Computed values

We ran PBEsol+DMFT on a thin film exposing the (010) face of FePt3V2 (~11 Å thick ({110} of the parent tetragonal lattice), outermost Pt replaced by Co) and found that its γ is 38.580 mJ/(mol K²). When Pd3Pt2Cu6 (R-3m) is calculated with DFT-r2SCAN, the energy above the hull (EAH) is 37 meV atom⁻¹, the cohesive energy per atom is 4.39 eV per atom, the electronic density of states at the Fermi level N(EF) is 0.41 per eV per atom, the bare Sommerfeld coefficient is 10.8 mJ/(mol K²), the density is 12.37 g/cm3 and the formation enthalpy with spin-orbit coupling is -0.104 eV per atom. We ran PET-OMAD-S (machine-learned potential) on CaO (P63/mmc) and found that its 298.15 K entropy is 40.52 J/(mol K). Experiment gives CaO (Fm-3m) a standard entropy of 39.75 J/(mol K). We ran DFT-r2SCAN on Y3Zn11 (Immm) and found that its S_vib at 50 K is 60 J/(mol K), its S_vib at 100 K is 193 J/(mol K), its S_vib at 200 K is 396 J/(mol K), its S_vib at 298 K is 528 J/(mol K), its S_vib at 600 K is 766 J/(mol K) and its S_vib at 1000 K is 944 J/(mol K).